| Formula | Space group | Functional | Remark | Result |
|---|---|---|---|---|
| La4SbSe3 | I4/mmm | r2SCAN+rVV10 | - | mass per unit volume 6.35 g/cm^3; formation energy ΔE_cp relative to the most competing phases 16 meV atom⁻¹; cohesive energy 5.55 eV atom⁻¹; N(E_F) 0.53 per eV per atom |
| InY₃N₄ | P3m1 | r²SCAN | - | mass per unit volume 6.09 g/cm^3; formation energy ΔE_cp relative to the most competing phases 27 meV atom⁻¹; cohesive energy 5.71 eV atom⁻¹; N(E_F) 0.08 per eV per atom |
| Bi₂Rh₃S₂ | R-3m | r²SCAN | - | mass per unit volume 9.72 g/cm^3; formation energy ΔE_cp relative to the most competing phases 56 meV atom⁻¹; cohesive energy 4.21 eV atom⁻¹; N(E_F) 0.47 per eV per atom |
| NbTl₃Se₄ | I-43m | r2SCAN+rVV10 | - | mass per unit volume 6.97 g/cm^3; formation energy ΔE_cp relative to the most competing phases -48 meV atom⁻¹; cohesive energy 3.74 eV atom⁻¹ |
| Na4TiO4 | P-1 | r²SCAN | - | mass per unit volume 2.70 g/cm^3; formation energy ΔE_cp relative to the most competing phases -63 meV atom⁻¹; cohesive energy 4.57 eV atom⁻¹ |
| non-crystalline Si–Ca–O–N (34.7 at.% Si, 2.2 at.% Ca, 46.1 at.% O and 17 at.% N) | - | r2SCAN+rVV10 | a learned potential made the glass; the cells have voids | dens. 2.43 g/cm^3 |
| Ti4Mo2Mn7 | R-3m | r²SCAN | - | mass per unit volume 6.90 g/cm^3; cohesive energy 4.14 eV atom⁻¹; N(E_F) 0.85 per eV per atom |
| ordered Hf₀.₅Zr₀.₅SSe | P3m1 | r2SCAN+rVV10 | - | mass per unit volume 5.670 g/cm^3; mean NN distance 2.596 Å |
| SnSrC | P4/nmm | r²SCAN | - | mass per unit volume 5.210 g/cm^3; mean NN distance 2.266 Å; unit-cell edge length a 4.070 Å; cell parameter along the c axis 8.403 Å; avg. 1NN shell distance (C site) 2.034 Å |
| ordered Bi₂Te₂.₅S₀.₅ | R-3m | optB86b-vdW | - | mass per unit volume 7.54 g/cm^3; formation energy ΔE_cp relative to the most competing phases 3 meV atom⁻¹ |
| Hf2ZrAlN | Cmc21 | r²SCAN | - | mass per unit volume 9.601 g/cm^3; mean NN distance 2.367 Å; unit-cell edge length a 3.332 Å; cell length b 11.45 Å; cell parameter along the c axis 8.871 Å; mean separation ⟨d⟩ between hafnium and its 2 closest neighbors 2.247 Å |
| Ru₃Co₅ | Cmmm | r²SCAN | - | mass per unit volume 10.16 g/cm^3; formation energy ΔE_cp relative to the most competing phases 210 meV atom⁻¹; cohesive energy 5.11 eV atom⁻¹; N(E_F) 1.03 per eV per atom |